Calculated properties

C10H10Cl2HgN6O2 [No. 2] by rVV10 → unit cell volume (31 atoms) 338.2 Å³, volume per atom 10.91 Å³
AgScGa [No. 194] by GGA-PBEsol → unit cell volume 106.8 Å³, number of formula units Z 2
Li2YCuAs2 [No. 156] by r²SCAN → unit cell volume 100.1 Å³, number of formula units Z 1
LaLuCu2O2Te2 [No. 99] by MACE-MPA-0 (machine-learned potential) → unit cell volume 156.7 Å³, number of atoms in the cell 8, volume per atom 19.59 Å³